DFT results

r²SCAN+U gives TiK2F5 (Pnma) a fully spin-polarised energy range at the top of the valence band of 4.42 eV and a CBM offset between the two spin channels of 0.65 eV. r2SCAN predicts that Zn5PdTi2 (I4/mmm) has a ⟨V_Bader⟩(Ti) of 12.2 Å³, a ⟨V_Bader⟩(Pd) of 17.9 Å³ and a ⟨V_Bader⟩(Zn) of 14.9 Å³.